Simulation summary

When NaBrF2 (No. 166) (biaxially strained by -2.4% in the (0001) plane) is calculated with HSE06, the calculated VBM–CBM gap is 3.05 eV.
We ran r²SCAN+rVV10 on KCdSnBr5 (No. 15) and found that its calculated VBM–CBM gap is 2.55 eV.
When Cs6VF12 (R-3) is calculated with HSE06, the calculated VBM–CBM gap is 0.00 eV.
We ran HSE06 on Nd3Cu3Sb4 (No. 220) (remark: 4f levels left out) and found that its calculated VBM–CBM gap is 0.47 eV.